Computed values

formula & symmetry & measured & functional & result \\
\hline
bismuth iron titanium oxide Bi$_5$FeTi$_3$O$_{15}$ & P2$_1$ & Bi5FeTi3O15 (Aurivillius, Cmc21): band gap = 2.1 eV (nanostructured, hydrothermal); Bi5FeTi3O15 (Aurivillius, Cmc21): optical gap = 3.3 eV (298 K, direct allowed transition, approximate, polycrystalline film, optical) & HSE06 hybrid DFT & calculated minimum direct energy gap 3.45 eV; calculated band gap with SOC 3.28 eV \\
C$_{15}$H$_{12}$CoN$_6$O$_3$ & P-1 & - & HSE06 hybrid DFT & calculated minimum direct energy gap 3.13 eV \\
bismuth zirconium tin sulfide Bi$_2$ZrSnS$_6$ & Pmn2$_1$ & - & r2SCAN+rVV10 & calculated minimum direct energy gap 1.11 eV \\
CaGaGeNSr & P2$_1$/m & - & HSE06 hybrid DFT & calculated minimum direct energy gap 1.24 eV; calculated band gap with SOC 0.49 eV \\
SrZn2O3 & Immm & - & HSE06 hybrid DFT & calculated minimum direct energy gap 3.63 eV \\
strontium calcium oxide Sr$_5$CaO$_6$ & C2/m & - & HSE06 hybrid DFT & calculated minimum direct energy gap 4.95 eV; calculated band gap with SOC 4.82 eV \\
monoclinic F$_6$Li$_2$Zr & P2$_1$/c & - & HSE06 hybrid DFT & calculated minimum direct energy gap 8.66 eV; calculated band gap with SOC 8.60 eV \\
TlCeAgS3 & Cmcm & - & r2SCAN+rVV10 & calculated minimum direct energy gap 0.72 eV; calculated band gap with SOC 0.61 eV \\